| Compound | Space group | Theory | Magnetic moment [μB/formula unit] |
|---|---|---|---|
| lithium metaaluminate (LiAlO2) | Cccm, No. 66 | r2SCAN | 0.00 |
| Sr15LaBiCr15O64 | P-4 | r2SCAN | 0.00 |